{"compound": "I-42d AgGaS2(101) on Fd-3m Ge(110)", "method": "r2SCAN+rVV10", "work of separation W_sep [J m-2]": 1.07, "shortest nearest-neighbor distance across the interface [Å]": 2.32, "interfacial dipole energy [eV]": 0.28}
{"compound": "Er2SiO4Se", "space_group": "Pbcm, #57", "method": "r2SCAN", "rms vibrational amplitude of O in the a direction at 298 K [Å]": 0.072, "rms displacement of O along the b axis at 298 K [Å]": 0.074, "u_rms,∥c(O, 298 K) [Å]": 0.076, "rms vibrational amplitude of Se in the a direction at 298 K [Å]": 0.082, "rms displacement of Se along the b axis at 298 K [Å]": 0.089, "u_rms,∥c(Se, 298 K) [Å]": 0.079}
{"compound": "Ba2MgB6O12", "space_group": "R-3", "system": "Si on B's site", "method": "r2SCAN with HSE06 band edges", "PL FWHM (300 K, hole capture, initial charge -1) [eV]": 0.95}
{"compound": "Ba3HfNb4O15", "space_group": "P4bm, #100", "method": "r2SCANh", "ΔEf [eV/atom]": -3.23}